Calculated properties

Crystal & Space group & Functional & Result \\
\hline
In5MnPt6 & Immm & DFT-r2SCAN & computed band gap 0.0 eV \\
SrY2IrO6 & P21/c & DFT-r2SCAN & electron mass (along b) 15 m_e; electron mass (at 13° from the normal to the bc plane) 20 m_e \\